Calculated properties

Within r2SCAN+rVV10, orthorhombic Cu₂TlRbCl₄ [I222] is found to have an electron m* (∥ c) of 2.2 m_0, an electron m* (∥ a) of 3.0 m_0 and an electron effective mass m_e* along the b direction of 3.2 m_0.
Within DFT (r2SCAN), monoclinic Mo₃Nb₄Ta₄ [C2/m] is found to have a mean atoms-in-molecules (AIM) basin volume for Ta of 17.5 Å^3, a mean atoms-in-molecules (AIM) basin volume for Nb of 16.1 Å^3 and a mean atoms-in-molecules (AIM) basin volume for Mo of 18.5 Å^3.